First-principles data

Ba3LiO6Pt [R-3c, #167] by r²SCAN => atomic volume 15.5 Å³/atom
a-La2O3-ZrO2 (40.8 mol% La2O3, balance ZrO2) by r²SCAN+rVV10 (remark: a learned potential made the glass; this method failed its lab check; its conductivities tend to be low) => AF thermal conductivity at 600 K 0.866 W m⁻¹ K⁻¹
NaAs [P21/c], (100) surface by r²SCAN+rVV10 => E_surf 0.32 J/m^2
BaFe4Mn2O11 [Cc, #9] by r²SCAN+U => formation energy -1.98 eV atom⁻¹
Ni2In3/silicon(001) Schottky contact by r²SCAN => interface energy E_int 0.64 J/m^2
CaO8Rb2Se2 [R-3m, #166], biaxially strained by -0.75% in the (0001) plane by HSE06 => conduction-band effective mass 0.48 m0
PrVO4 (praseodymium vanadate) [P2_1/c, #14] by r²SCAN (remark: 4f levels left out) => convex hull distance ΔE_hull 22 meV/atom, density ρ 5.20 g/cm³; vs measured: PrVO4 (I41/amd): density 4820 kg/m³, or 4.82 g/cm³
Ga2MoO6Sc [C2/c, #15], T/K = 600 by r²SCAN+U => frequency ω at which the normalized cumulative κL of 100 nm grains reaches 50% 87 cm^-1, frequency ω at which the normalized cumulative κL of 100 nm grains reaches 90% 240 cm^-1